{"compound": "LaAg4Zn2", "space_group": "I4/mmm, no. 139", "method": "PET-OMat-S (machine-learned potential)", "cell volume [Å³]": 274.3, "number of atoms in the cell": 14}
{"compound": "AgAlS2", "space_group": "P3m1", "method": "DFT-r2SCAN", "volume of the conventional unit cell [Å³]": 73.40, "number of atoms in the cell": 4}
{"compound": "Cs2Pa(O2)F5", "space_group": "P1, no. 1", "method": "DFT-r2SCAN", "conventional cell volume (10 atoms) [Å³]": 193.0}
{"compound": "RhSn", "space_group": "P213", "method": "DFT-r2SCAN", "unit-cell volume (Z = 4) [Å³]": 136.9}
{"compound": "Gd2Pt", "space_group": "Pnma, no. 62", "method": "DFT-r2SCAN", "cell volume (Z = 4) [Å³]": 308.5}
{"compound": "Au2Bi3", "space_group": "P6_3/mmc, no. 194", "method": "AM05", "unit cell volume (10 atoms) [Å³]": 267.1, "volume per atom [Å³]": 26.71}
{"compound": "H2Cd2O3", "space_group": "P-3m1", "method": "HSE06+D3(BJ)", "unit cell volume [Å³]": 75.68, "number of atoms in the cell": 7}
{"compound": "MgSnGe2O6", "space_group": "C2/c, no. 15", "method": "DFT-PBEsol", "unit cell volume (40 atoms) [Å³]": 569.1, "volume per atom [Å³]": 14.23}
{"compound": "CoAgAl5", "space_group": "Cm, no. 8", "method": "DFT-PBEsol", "cell volume V (14 atoms) [Å³]": 209.9, "volume per atom [Å³]": 14.99}
{"compound": "Co2Ga2Ge", "space_group": "P-4c2, no. 116", "method": "DFT-r2SCAN", "cell volume V [Å³]": 269.6, "number of atoms in the cell": 20}
{"compound": "CaB2GeO6", "space_group": "R-3, no. 148", "method": "AM05", "unit cell volume (hexagonal axes, Z = 3) [Å³]": 305.4, "volume per atom [Å³]": 10.18}
{"compound": "PdZn", "space_group": "P2_13, no. 198", "method": "DFT-PBEsol", "cell volume V [Å³]": 112.9, "number of formula units Z": 4}